According to r2SCAN, LiSr3NbO6 (R-3c) has a cell volume (hexagonal axes, 66 atoms) of 929.3 Å³.
According to r2SCAN, tetragonal Cu₄Be₁₀AuGa₅S₂₀ (I-4, tetragonal) has a cell volume (Z = 2) of 1324 Å³ and a volume per atom of 16.55 Å³.
According to r2SCAN, tetragonal Sc₄ZrNi (P4/mmm, tetragonal) has a cell volume (Z = 1) of 130.3 Å³.
At the r2SCAN+U level, monoclinic TiV₂O₆ (Cm, monoclinic) shows a cell volume (Z = 2) of 196.7 Å³.
At the HSE06 level, tetragonal Ca₃Ag₂Ga (P4/mmm, tetragonal) shows a cell volume (6 atoms) of 155.2 Å³.
According to r2SCAN, hexagonal Ce₂Os₂I (P-6m2, hexagonal) has a cell volume (5 atoms) of 142.6 Å³.
At the PET-MAD-S 1.6 (machine-learned potential) level, zinc-blende GaBi shows a cell volume of 256.9 Å³ and a number of atoms in the cell of 8.
At the HSEsol level, trigonal Hf₂Zr₂P (P-3m1, trigonal) shows a cell volume of 105.1 Å³ and a number of formula units Z of 1.